Computed values

SnPd2Ca2 (space group Immm) by GGA-PBEsol => polycrystalline P-wave velocity 4.261 km s⁻¹, transverse wave speed cT in a polycrystalline solid 2.211 km s⁻¹, θD from the mean sound velocity 261.8 K